Calculated properties

Formula & Space group & Method & Lowest bright exciton energy [eV] \\
\hline
SrPtSO₆ & P312, trigonal & HSE06+BSE & 2.975 \\